When a film of CaMg2Sb2 (0001) on GaAs (111)A, coincidence cell 2 is calculated with r2SCAN+rVV10, the W_sep is 0.932 J/m², the d_min (film–substrate) is 2.73 angstrom and the interface dipole is -0.767 eV.
When a film of Na2HgO2 (001) on AgInTe2 (001) is calculated with r2SCAN+rVV10, the W_sep is 0.23 J/m², the d_min (film–substrate) is 2.69 angstrom and the interface dipole is -1.23 eV.
We ran r2SCAN+rVV10 on P42/mnm GeO2(100) on Pa-3 ZnSe2(100) and found that its W_sep is 0.60 J/m², its d_min (film–substrate) is 2.04 angstrom and its interface dipole is 1.09 eV.
We ran r2SCAN+rVV10 on a film of PbSe (110) on Te (10-10) and found that its W_sep is 0.396 J/m², its d_min (film–substrate) is 3.43 angstrom and its interface dipole is 0.395 eV.
When a film of FePt (001) on CuCrO2 (1-102) is calculated with r2SCAN+rVV10 (remark: this method failed a lab check: work of separation), the W_sep is 2.16 J/m².
When a film of ScNbO4 (010) on CdTe (110) is calculated with r2SCAN+rVV10, the W_sep is 0.285 J/m², the d_min (film–substrate) is 2.39 angstrom and the interface dipole is -0.232 eV.
We ran r2SCAN+rVV10 on Pnma NiSi(001) on Immm K2PtS2(011) (remark: this method failed a lab check: work of separation) and found that its W_sep is 0.74 J/m².
When MoN (0001) with an Au (111) overlayer is calculated with r2SCAN+rVV10, the W_sep is 1.87 J/m², the Wad (capped at 2γ_metal) is 1.87 J/m² and the equilibrium interfacial distance d0 is 1.73 angstrom.
We ran r2SCAN+rVV10 on a film of Ba3V2O8 (01-12) on Bi2OS2 (001) and found that its W_sep is 0.45 J/m², its d_min (film–substrate) is 2.67 angstrom and its interface dipole is -0.88 eV.
We ran r2SCAN+rVV10 on P212121 KAs(001) on P-3m1 MgBr2(0001) and found that its W_sep is 0.164 J/m², its d_min (film–substrate) is 3.26 angstrom and its interface dipole is -0.256 eV.
We ran r2SCAN+rVV10 on F-43m ZnSe(111)A on R-3m Sr2NI(0001) and found that its W_sep is 0.796 J/m², its d_min (film–substrate) is 2.60 angstrom and its interface dipole is -1.07 eV.
When P-6m2 NbN(10-10) on Pm-3m Ni3Si(110) is calculated with r2SCAN+rVV10, the W_sep is 3.32 J/m², the d_min (film–substrate) is 1.89 angstrom and the V_CPD is 1.10 eV.